{"formula": "anatase TiO2", "sg": "I4_1/amd", "case": "missing O atom adjacent to substitutional N on the O site", "xc": "HSE", "remark": "a level of N_O–v_O may be missing", "metastable transition level (6+/5+) above E_v [eV]": 2.54, "metastable transition level (6+/5+) below E_c [eV]": 1.10, "metastable transition level (5+/4+) above E_v [eV]": 1.70, "metastable transition level (5+/4+) below E_c [eV]": 1.95, "metastable transition level (4+/3+) above E_v [eV]": 2.16, "metastable transition level (4+/3+) below E_c [eV]": 1.49}
{"formula": "LaAuI", "sg": "P-3m1", "xc": "r2SCAN+rVV10", "magnetic moment per atom [μ_B/atom]": 0.00}
{"formula": "Ba2PbAmO6", "sg": "P-1", "xc": "r²SCAN", "effective density of states at the valence band edge at 300 K [cm^-3]": 3.8e+19, "valence-band separation E_v1 − E_v2 within the VBM spin channel [eV]": 0.48, "energy separation between the spin-up and spin-down valence-band maxima [eV]": 1.53}
{"formula": "3R-ZrCl2", "case": "600 K", "xc": "r2SCAN+rVV10", "50% thermal conductivity accumulation frequency at 100 nm grain size [cm^-1]": 101, "90% thermal conductivity accumulation frequency at 100 nm grain size [cm^-1]": 154}
{"formula": "NaCr3V2Se8", "sg": "C2/m", "xc": "r²SCAN", "spontaneous magnetization [T]": 0.51}
{"formula": "Zn5S4Te", "sg": "R3m", "xc": "r²SCAN", "calculated lowest direct band-gap energy E_dir [eV]": 0.697}
{"formula": "AgCuGeSe3", "sg": "Cc", "case": "substitutional F on the Se site, 4a site, fractional coordinates 0.4, 0.25, 0.1, growth limit where the defect forms most readily", "xc": "r2SCAN with HSE06 band edges", "remark": "further charges may be stable", "formation energy at the VBM for charge state +1 [eV]": 0.55, "formation energy at the VBM for charge state -1 [eV]": 1.82}
{"formula": "Ca2Pd(PO4)2", "sg": "C2/m", "xc": "r²SCAN", "electron effective mass m* [m₀]": 2.40}
{"formula": "Ag3SnTe4", "sg": "Pmn2_1", "xc": "r2SCAN+rVV10", "Ag 4d PDOS at E_F (states/eV/Ag atom)": 0.21, "Sn 5s PDOS at E_F (states/eV/Sn atom)": 0.006, "Sn 5p PDOS at E_F (states/eV/Sn atom)": 0.058, "Te 5s PDOS at E_F (states/eV/Te atom)": 0.005, "Te 5p PDOS at E_F (states/eV/Te atom)": 0.72}
{"formula": "LaVGe", "sg": "P4/nmm", "xc": "r²SCAN", "crystal density [g cm⁻³]": 6.43}
{"formula": "zinc-blende Si0.5Ge0.5", "case": "substitutional Sb on the Si site adjacent to substitutional B on the Si site, ordered alloy phase", "xc": "HSE", "remark": "shallow levels aren't counted", "stable charge state for all Fermi levels in the gap [e]": 0}
{"formula": "KNb3O8", "sg": "Cmcm", "xc": "r²SCAN", "remark": "without LO-TO splitting", "ω_max(Γ) [cm^-1]": 993}